Computed values

At the r²SCAN level, half-Heusler IrHfSb shows a total spin moment of 0.00 μB per formula unit. At the r²SCAN+U+rVV10 level, FeInI4Br (P1) shows a total spin moment of 0.00 μB per formula unit. At the r²SCAN+rVV10 level, rhombohedral BiRbSe2 (No. 166) shows a total spin moment of 0.00 μB per formula unit. At the r²SCAN level, double perovskite RuGdSr2O6 shows a total spin moment of 0.00 μB per formula unit. According to r²SCAN+U, rhombohedral MoAl3O6 (No. 146) has a total spin moment of 0.00 μB per formula unit. According to GGA-PBEsol, C54 TiGe2 has a total spin moment of 0.00 μB per formula unit. According to r²SCAN+rVV10, quaternary Heusler AlNiCoMn has a total spin moment of 5.00 μB per formula unit. At the HSE level, orthorhombic Cu3TiSc2 (No. 65) (remark: another spin order may be lower) shows a total spin moment of 2.04 μB per formula unit.